Al4N2PAs (space group I-42m) by r²SCAN+SOC → cell volume V 243.3 Å³, number of atoms in the cell 16
Pb3Ge2HgTe6 (space group C2/m) by r2SCAN → cell volume V 742.5 Å³, number of atoms in the cell 24
Al8Te4Se3S (space group P3m1) by PBE+D3(BJ) → cell volume V (16 atoms) 430.4 Å³
SrHgPb (space group #186) by r2SCAN → cell volume V (6 atoms) 183.1 Å³
Co2PtCu2Al3 (space group #25) by PET-OMat-S (machine-learned potential) → cell volume V (Z = 1) 101.0 Å³
Pb3Ge6C (space group R3m) by PET-OMAD-S (machine-learned potential) → cell volume V (hexagonal axes) 656.9 Å³, number of formula units Z 3, volume per atom 21.90 Å³
LiMgPdCu (space group #216) by r2SCAN → cell volume V (Z = 4) 227.7 Å³, volume per atom 14.23 Å³
Sb2Al2P3As (space group #38) by PET-OMat-S (machine-learned potential) → cell volume V 406.9 Å³, number of atoms in the cell 16
Ta5Nb (space group #10) by PBEsol → cell volume V 106.0 Å³, number of atoms in the cell 6
Sr24HfTi7O40 (space group #119) by r²SCANh → cell volume V 2186 Å³, number of atoms in the cell 144
MgZn3O4 (space group #38) by SCAN → cell volume V 196.3 Å³, number of formula units Z 2
Na5C4S2 (space group #63) by r2SCAN → cell volume V 765.6 Å³, number of formula units Z 4, volume per atom 17.40 Å³